hexagonal O$_{7}$P$_{2}$Si [P6$_{3}$/m] | DFT (PBEsol) | unit-cell volume 234.4 Å³ | number of formula units Z 2 | volume per atom 11.72 Å³
triclinic HfSe$_{8}$V$_{3}$ [P1] | MACE-MPA-0 (machine-learned potential) | cell volume V 247.1 Å³ | number of formula units Z 1
tetragonal AlCuLaSi$_{2}$ [I4mm] | HSE06 hybrid DFT | unit cell volume (10 atoms) 184.3 Å³
PbS2 [Pbcn] | r2SCAN meta-GGA | volume of the unit cell (Z = 4) 325.6 Å³ | volume per atom 27.13 Å³
HgS [P63mc] | rSCAN | conventional cell volume (Z = 6) 314.0 Å³
cubic CsPbCl3 [Pm-3m] | PBE0 | unit cell volume 185.7 Å³ | number of atoms in the cell 5
tetragonal O$_{4}$OsTl [I4$_{1}$/a] | r2SCAN meta-GGA | cell volume (24 atoms) 433.4 Å³
monoclinic KRbSe$_{4}$SrZn$_{2}$ [Cm] | SevenNet-l3i5+D3(BJ) (machine-learned potential) | unit cell volume (18 atoms) 507.7 Å³
monoclinic AsCd$_{2}$P$_{3}$ [C2] | r2SCAN meta-GGA | conventional cell volume 277.5 Å³ | number of formula units Z 2
tetragonal Mn$_{2}$P$_{2}$Ta [I4/mmm] | BLYP | volume of the conventional unit cell (Z = 2) 132.7 Å³
NaHF2 [R-3m] | HSE06 hybrid DFT | volume of the conventional unit cell (hexagonal axes, 12 atoms) 144.2 Å³
trigonal Pt$_{3}$Se$_{5}$Te [P3m1] | r2SCAN+D3(BJ) | unit cell volume 192.7 Å³ | number of atoms in the cell 9 | volume per atom 21.41 Å³
trigonal Ga$_{2}$Rh$_{2}$Sn [P$\bar{3}$m1] | vdW-DF3-opt1 | volume of the unit cell (5 atoms) 85.34 Å³ | volume per atom 17.07 Å³
monoclinic AlAs$_{4}$Ga$_{2}$P$_{2}$Sb$_{3}$ [Cm] | rev-vdW-DF2 | unit cell volume (24 atoms) 583.8 Å³ | volume per atom 24.33 Å³
tetragonal Co$_{6}$FeSb [P4/mmm] | DFT (PBEsol) | unit cell volume 91.45 Å³ | number of atoms in the cell 8
trigonal AlGaN$_{4}$Sc$_{2}$ [P3m1] | DFT (PBEsol) | unit cell volume 100.2 Å³ | number of atoms in the cell 8
Zn5SnS5Se [Pm] | PET-OMat-S (machine-learned potential) | unit cell volume 269.5 Å³ | number of formula units Z 1 | volume per atom 22.46 Å³
monoclinic I$_{6}$MgPb$_{2}$ [C2/m] | r2SCAN+rVV10 | conventional cell volume 722.5 Å³ | number of atoms in the cell 18
tetragonal CuHfInPt [P4$_{2}$22] | r2SCAN meta-GGA | cell volume (16 atoms) 280.7 Å³
rhombohedral CeK$_{3}$La$_{3}$S$_{8}$ [R$\bar{3}$m] | r2SCAN+rVV10 | cell volume V (hexagonal axes, Z = 3) 1356 Å³
Li3NdSb2 [P-3m1] | r2SCAN+rVV10 | cell volume V (Z = 1) 133.2 Å³ | volume per atom 22.20 Å³
orthorhombic Cu$_{2}$SSe$_{2}$Si [Cmc2$_{1}$] | HSE06 hybrid DFT | cell volume V (Z = 4) 475.6 Å³
orthorhombic AsAu$_{2}$Cs [Cmcm] | r2SCAN meta-GGA | conventional cell volume (Z = 4) 535.4 Å³ | volume per atom 33.46 Å³
hexagonal FMoSb [P$\bar{6}$m2] | PBE+D3(BJ) | unit cell volume (6 atoms) 108.7 Å³ | volume per atom 18.12 Å³
gillespite-type CaCrO$_{10}$Si$_{4}$ | r2SCAN+U | cell volume V (64 atoms) 827.5 Å³ | volume per atom 12.93 Å³
Cs2SrGe4 [R3] | HSE06 hybrid DFT | volume of the unit cell (hexagonal axes, 21 atoms) 723.5 Å³
monoclinic SeSr$_{6}$Te$_{5}$ [C2/m] | PET-OMAD-S (machine-learned potential) | unit cell volume 837.6 Å³ | number of formula units Z 2 | volume per atom 34.90 Å³
Co [Fm-3m] | DFT (PBEsol) | cell volume 41.44 Å³ | number of atoms in the cell 4
TaNbWSi6 [Fmm2] | PET-OMat-S (machine-learned potential) | cell volume 519.2 Å³ | number of formula units Z 4
TaPd2Ni [I4/mmm] | EAM (force field) (remark: doubtful: it relaxed to a cell whose proportions differ from the given one's by over 8%) | unit cell volume 117.4 Å³ | number of formula units Z 2
Na2LiAlH6 [Fm-3m] | r2SCAN meta-GGA | volume of the conventional unit cell (Z = 4) 387.6 Å³
trigonal CF$_{2}$Y$_{2}$ [P$\bar{3}$m1] | SevenNet-0 (machine-learned potential) | unit cell volume 75.48 Å³ | number of formula units Z 1 | volume per atom 15.10 Å³